First-principles data

tetragonal Os4Ta3Li (I4/mmm) was studied in r²SCAN, where its net moment equals 0.00 μB per formula unit.

Within r2SCAN+U, monoclinic TiCr2O5 (C2/c) is found to have a magnetic moment of 0.00 μB/formula unit.

Within GGA-PBEsol, antiperovskite PbCa3O is found to have a total spin moment of 0.00 μB per formula unit.

rhombohedral Pb3MnO8 (R-3m) was studied in LDA (VWN) (remark: another spin order may be lower), where its magnetic moment per formula unit equals 2.99 μB.

Within r²SCAN, monoclinic ZnSrTe2 (P21/m) is found to have a net moment per formula unit of 0.00 μB.

Within GGA-PBE, Ca2LaAl3 (Cmcm) is found to have a net magnetic moment per formula unit of 0.00 μB.

tetragonal NbTbKRbO5 (P4/nmm) was studied in r²SCAN (remark: 4f moments left out), where its net moment equals 0.00 μB/formula unit.

rhombohedral Zn15HgGe16O48 (R3) was studied in r2SCANh, where its total spin moment equals 0.00 μB/formula unit.